Simulation summary

We ran r2SCAN+rVV10 on the (010) surface of HgCd2S3 (Cmc21) (ending in HgCd2S3 over HgCd2S3) and found that its surface energy is 0.46 J/m2.
When a (001) slab of PtCa$_{4}$Ge$_{3}$ (Imm2) is calculated with DFT-r2SCAN, the surface energy is 0.57 J/m2.
We ran r2SCAN+SOC on a (0001) slab of Sn$_{2}$Ta (P6$_{4}$22) (14.8 Å thick film) and found that its surface energy is 1.23 J/m2.
We ran DFT-r2SCAN on a (021) slab of Al$_{3}$Na$_{4}$HSi$_{3}$O$_{14}$ (Cc) and found that its surface energy is 1.10 J/m2.
When the (110) surface of InGaSb2 (I-42d) (8.9 Å film) is calculated with MS-PBEl (remark: doubtful: it includes the strain energy of another functional's geometry), the surface energy is 0.42 J/m2.
We ran DFT-r2SCAN on a (110) slab of ScGe (Pnma) and found that its surface energy is 1.21 J/m2.
We ran DFT-r2SCAN on a (20-1) slab of Ni$_{5}$Fe (C2/m) and found that its surface energy is 2.18 J/m2.
We ran DFT-r2SCAN on a (103) slab of Pt$_{6}$Ir$_{2}$MoNb$_{2}$Ta (Pmm2) and found that its surface energy is 2.37 J/m2.
When the (001) surface of Li2MgCl4 (Imma) is calculated with DFT-r2SCAN, the surface energy is 0.32 J/m2.
When a (010) slab of Zn$_{3}$SeS$_{2}$ (Cc) (terminated by Zn$_{2}$SeS over Zn$_{2}$S$_{2}$) is calculated with DFT-r2SCAN, the surface energy is 0.48 J/m2.
When a (221) slab of Al$_{2}$CuV (P4/mmm) is calculated with r2SCAN+rVV10, the surface energy is 2.18 J/m2.
We ran DFT-HSE06 on a (101) slab of cristobalite-type GeO$_{2}$ (P4$_{1}$2$_{1}$2) (12.3 Å thick film) and found that its surface energy is 0.83 J/m2.
We ran DFT-r2SCAN on a (132) slab of Ca$_{2}$Tl$_{2}$O$_{5}$ (Cmc2$_{1}$) and found that its surface energy is 0.87 J/m2.
When a (100) slab of MoTi$_{3}$N$_{4}$ (Pm-3m) is calculated with DFT-r2SCAN, the surface energy is 1.34 J/m2.
When a (331) slab of Heusler GaTiNi$_{2}$ (Fm-3m) (without spin polarization) is calculated with DFT-PBEsol, the surface energy is 2.16 J/m2.
We ran DFT-PBEsol on a (211) slab of In$_{4}$Ni$_{4}$Sr$_{3}$ (I-43m) (without spin polarization) and found that its surface energy is 0.99 J/m2.
We ran DFT-r2SCAN on a (001) slab of Zn$_{2}$Li$_{3}$F$_{7}$ (Cmc2$_{1}$) and found that its surface energy is 0.69 J/m2.
We ran r2SCAN+rVV10 on the (11-1) surface of Ba4P2S (Cc) (remark: may be polar) and found that its surface energy is 0.74 J/m2.
When the (10-10) surface of HfNbInC (P63mc) is calculated with DFT-r2SCAN, the surface energy is 1.84 J/m2.
We ran DFT-HSE06 on a (11-20) slab of Pd$_{5}$Ir (P-6m2) (4.1 Å thick film) (remark: doubtful: it includes the strain energy of another functional's geometry) and found that its surface energy is 1.63 J/m2.
When a (211) slab of CaF2-type Al$_{2}$Pt is calculated with DFT-r2SCAN, the surface energy is 1.63 J/m2.
We ran BLYP on a (100) slab of NiIr$_{2}$La$_{2}$ (Immm) (6.4 Å thick film) and found that its surface energy is 1.20 J/m2.
We ran DFT-r2SCAN on a (11-2) slab of PaSbO$_{5}$ (C2/c) and found that its surface energy is 1.01 J/m2.
When the (100) surface of monoclinic lutetium yttrium manganese oxide (Lu8Y7MnO24) (C2/m) is calculated with DFT-r2SCAN, the surface energy is 1.13 J/m2.
When a (001) slab of In$_{2}$NiGd (Cmcm) (terminated by In over GdNi) is calculated with DFT-r2SCAN, the surface energy is 1.35 J/m2.
We ran r2SCAN+rVV10 on a (211) slab of chalcopyrite GaLiTe$_{2}$ and found that its surface energy is 0.53 J/m2.
When a (110) slab of GaNdSrO$_{4}$ (I4mm) is calculated with r2SCAN+rVV10 (remark: may be polar), the surface energy is 2.63 J/m2.
When a (10-2) slab of W$_{2}$Sr$_{3}$O$_{9}$ (C2/c) is calculated with DFT-r2SCAN, the surface energy is 0.65 J/m2.
We ran DFT-r2SCAN on a (10-10) slab of ordered TaW$_{4.5}$Mo$_{0.5}$ (P-3m1) (11.6 Å thick film) and found that its surface energy is 3.67 J/m2.
When a (11-1) slab of AlMgLiSe$_{3}$ (Cc) is calculated with DFT-r2SCAN, the surface energy is 0.56 J/m2.
We ran DFT-r2SCAN on the (100) surface of Cu2CdGeTe3Se (Cm) (remark: may be polar) and found that its surface energy is 0.40 J/m2.
When a (110) slab of MoSr$_{3}$N$_{4}$ (C2/c) (terminated by half a plane of N over N) is calculated with DFT-r2SCAN, the surface energy is 1.05 J/m2.